- Ni3TaSe4 (P-43m): r²SCAN Se-site field-gradient asymmetry parameter 0.00